Calculated properties

Compound, Space group, Functional, Result
rubidium indium telluride (RbInTe₂), "R3̄m, no. 166", r²SCAN+rVV10, modulus of rigidity 15 GPa; tensile modulus 39 GPa
Hf6AuBi2, P-62m, r2SCAN meta-GGA, modulus of rigidity 54.8 GPa; tensile modulus 143 GPa; ν 0.31; mass per unit volume 14 g/cm³; bulk modulus −V(∂P/∂V) 121 GPa; AU 0.28
LuY4Co4Al3, Pm, r2SCAN meta-GGA, modulus of rigidity 40 GPa; tensile modulus 100 GPa
strontium yttrium copper telluride (SrYCuTe₃), "P2₁/m, no. 11", r²SCAN+rVV10, modulus of rigidity 21.7 GPa; tensile modulus 55.5 GPa; ν 0.28; mass per unit volume 5.65 g/cm³; bulk modulus −V(∂P/∂V) 41.0 GPa; AU 0.85
bismuth cobalt fluoride (BiCo₂F₉), "C2, no. 5", r²SCAN+U, modulus of rigidity 19.8 GPa; tensile modulus 46.6 GPa; ν 0.18; mass per unit volume 5.03 g/cm³; bulk modulus −V(∂P/∂V) 19.3 GPa; AU 4.2
La2TiPt4Ge3, P-4m2, r2SCAN meta-GGA, modulus of rigidity 34.7 GPa; tensile modulus 96.0 GPa; ν 0.38; mass per unit volume 11.2 g/cm³; bulk modulus −V(∂P/∂V) 134 GPa; AU 1.3
Rb6Ba4Cu12Se13, Im-3, r²SCAN+rVV10, modulus of rigidity 16.4 GPa; tensile modulus 43.0 GPa; ν 0.31; mass per unit volume 5.40 g/cm³; bulk modulus −V(∂P/∂V) 37.7 GPa; AU 0.20
ordered Mg₀.₅Zn₀.₅SiAs₂, "I4̄, no. 82", r2SCAN meta-GGA, modulus of rigidity 39 GPa; tensile modulus 98 GPa
W4SiB, P4/mcc, r2SCAN meta-GGA, modulus of rigidity 162 GPa; tensile modulus 416 GPa; ν 0.28; mass per unit volume 16.1 g/cm³; bulk modulus −V(∂P/∂V) 319 GPa; AU 0.03
intermetallic NbV₄W₃, "Pmmm, no. 47", r2SCAN meta-GGA, modulus of rigidity 41.1 GPa; tensile modulus 116 GPa; ν 0.42; mass per unit volume 12 g/cm³; bulk modulus −V(∂P/∂V) 234 GPa; AU 1.6
molybdenum manganese gallium carbide (MoMn₃Ga₂C₂), "P3m1, no. 156", r2SCAN meta-GGA, modulus of rigidity 95 GPa; tensile modulus 238 GPa
intermetallic BaAu₂Zn₃, "C2/m, no. 12", r2SCAN meta-GGA, modulus of rigidity 14.9 GPa; tensile modulus 41.4 GPa; ν 0.39; mass per unit volume 9.25 g/cm³; bulk modulus −V(∂P/∂V) 58.9 GPa; AU 3.8
chromium tantalum oxide (Cr₂Ta₂O₁₁), "R3̄m, no. 166", r²SCAN+rVV10, modulus of rigidity 39.1 GPa; tensile modulus 92.5 GPa; ν 0.18; mass per unit volume 5.08 g/cm³; bulk modulus −V(∂P/∂V) 24.6 GPa; AU 5.6
TiTa2W8, C2/m, r2SCAN meta-GGA, modulus of rigidity 110 GPa; tensile modulus 290 GPa
intermetallic Fe₅Ir, "Cmmm, no. 65", r2SCAN meta-GGA, modulus of rigidity 82 GPa
C13H18N2O4, Cc, r²SCAN+rVV10, modulus of rigidity 4.4 GPa; tensile modulus 11.7 GPa; ν 0.34; mass per unit volume 1.36 g/cm³; bulk modulus −V(∂P/∂V) 11.3 GPa; AU 4.6